Computed values

Task: estimate the r2SCAN+rVV10 result for Pnma Co2Si(100) on Fdd2 Sr3P4(010).
Answer: shortest distance across 2.12 Å and interface dipole 1.26 eV

Q: What does r2SCAN+rVV10 give for cubic C (110)/β-BaB2O4 (11-20)?
A: The shortest distance across is 1.39 Å.

Q: What does r2SCAN+rVV10 give for fcc Cu (110)/rhombohedral AlF3 (01-12)?
A: The shortest distance across is 2.04 Å and the interface dipole is -0.24 eV.

Task: estimate the r2SCAN+rVV10 result for chalcopyrite AgInTe2 (001)/chalcopyrite-type ZnSnSb2 (100), lattice match 2.
Answer: shortest distance across 2.68 Å

Task: estimate the r2SCAN+rVV10 result for Cu3Au-type HfIr3 (111)/hexagonal InGaO3 (0001).
Answer: shortest distance across 2.07 Å and interface dipole -0.62 eV

Task: estimate the r2SCAN+rVV10 result for hexagonal YSi2 (10-11)/hexagonal AlN (11-20).
Answer: shortest distance across 1.82 Å and interface dipole 0.516 eV

Q: What does r2SCAN+rVV10 give for Pm-3m LaCd(111) on P63/mmc InSe(0001)?
A: The shortest distance across is 2.82 Å and the interface dipole is -2.94 eV.

Q: What does r2SCAN+rVV10 give for hexagonal Re (0001)/cubic MgAl2O4 (111)?
A: The shortest distance across is 2.29 Å and the interface dipole is 4.05 eV.

Task: estimate the r2SCAN+rVV10 result for hexagonal close-packed Os (10-10)/grossite CaAl4O7 (100).
Answer: shortest distance across 1.99 Å and interface dipole 2.15 eV

Q: What does r2SCAN+rVV10 give for orthorhombic Nb2B3 (010)/cuprite Cu2O (111)?
A: The shortest distance across is 2.06 Å and the interface dipole is -0.41 eV.

Task: estimate the r2SCAN+rVV10 result for hexagonal Sr (0001)/B1 KF (100).
Answer: shortest distance across 2.52 Å and interface dipole 3.01 eV

Q: What does r2SCAN+rVV10 give for orthorhombic NiGe (011)/trigonal Se (10-10)?
A: The shortest distance across is 2.30 Å and the interface dipole is -0.221 eV.

Q: What does r2SCAN+rVV10 give for P-4m2 Si3Ge(110) [diamond structure (100)] on Cmcm InPO4(011)?
A: The shortest distance across is 1.69 Å and the interface dipole is -0.95 eV.

Task: estimate the r2SCAN+rVV10 result for tetragonal NbAs (001)/cubic TiC (100).
Answer: shortest distance across 2.13 Å

Q: What does r2SCAN+rVV10 give for Pm-3m TbHg(110) on Pnma BaCu2Se2(001)?
A: The shortest distance across is 2.46 Å and the interface dipole is -0.82 eV.

Task: estimate the r2SCAN+rVV10 result for cubic Ir (100)/cubic ZnTe (100).
Answer: shortest distance across 2.53 Å and interface dipole -0.29 eV

Q: What does r2SCAN+rVV10 give for hexagonal NbN (10-10)/monoclinic As2Se3 (010)?
A: The shortest distance across is 2.85 Å and the interface dipole is 0.43 eV.

Q: What does r2SCAN+rVV10 give for monoclinic MoTe2 (001)/cubic GaSb (110)?
A: The shortest distance across is 3.69 Å and the interface dipole is 0.139 eV.

Task: estimate the r2SCAN+rVV10 result for face-centered cubic Rh (111)/monoclinic GaTe (20-1).
Answer: shortest distance across 2.58 Å and interface dipole 0.924 eV

Q: What does r2SCAN+rVV10 give for orthorhombic NiSi (111)/monoclinic Cu2SiS3 (010)?
A: The shortest distance across is 2.13 Å and the interface dipole is -0.81 eV.

Q: What does r2SCAN+rVV10 give for Fm-3m Co2MnGa(110) on Pnma YScO3(001)?
A: The shortest distance across is 1.93 Å and the interface dipole is 1.51 eV.

Q: What does r2SCAN+rVV10 give for trigonal ZrTe2 (0001)/orthorhombic LaYO3 (110)?
A: The shortest distance across is 2.88 Å and the interface dipole is 0.82 eV.

Task: estimate the r2SCAN+rVV10 result for trigonal SiO2 (10-10)/orthorhombic MgB7 (011).
Answer: shortest distance across 1.45 Å

Q: What does r2SCAN+rVV10 give for hexagonal MoN (11-20)/rhombohedral RbTmO2 (0001)?
A: The shortest distance across is 3.23 Å and the interface dipole is 3.28 eV.

Task: estimate the r2SCAN+rVV10 result for hexagonal NbN (10-10)/orthorhombic AlInN2 (010) [wurtzite (10-10)].
Answer: shortest distance across 1.92 Å and interface dipole 1.98 eV

Task: estimate the r2SCAN+rVV10 result for Fe2P-type Pd2Si (10-10)/tetragonal BaTiO3 (110).
Answer: shortest distance across 1.67 Å and interface dipole 1.08 eV

Task: estimate the r2SCAN+rVV10 result for R-3m RbSmSe2(10-14) on Pn-3m Cu2O(110).
Answer: shortest distance across 2.21 Å and interface dipole -0.480 eV

Q: What does r2SCAN+rVV10 give for hexagonal VP (10-10)/monoclinic Ba2Bi2O5 (100)?
A: The shortest distance across is 1.68 Å and the interface dipole is 1.85 eV.

Q: What does r2SCAN+rVV10 give for cubic LuRh2 (100)/cubic LiCl (100)?
A: The shortest distance across is 2.46 Å and the interface dipole is 1.65 eV.

Task: estimate the r2SCAN+rVV10 result for P63/mmc V2AlC(0001) on P4/nmm AgLaOS(001).
Answer: shortest distance across 2.56 Å

Q: What does r2SCAN+rVV10 give for cubic FeCo (110)/rhombohedral Cs2O (0001)?
A: The shortest distance across is 3.54 Å and the interface dipole is 3.29 eV.

Task: estimate the r2SCAN+rVV10 result for hexagonal TiB2 (10-12)/orthorhombic PtO2 (110).
Answer: shortest distance across 1.95 Å and interface dipole -3.98 eV